Computed values

* BeZnI3Br (P1): SevenNet-l3i5+D3(BJ) (machine-learned potential) cell volume V 194.9 Å³, number of formula units Z 1
* WSnS4 (P-6m2): PBE+D3(BJ) cell volume V (6 atoms) 117.2 Å³, volume per atom 19.53 Å³
* TaSiSb (P4/nmm): rev-vdW-DF2 cell volume V (Z = 2) 112.0 Å³
* alpha-TiNBr (Pmmn): r²SCAN+D4 cell volume V 110.7 Å³, number of atoms in the cell 6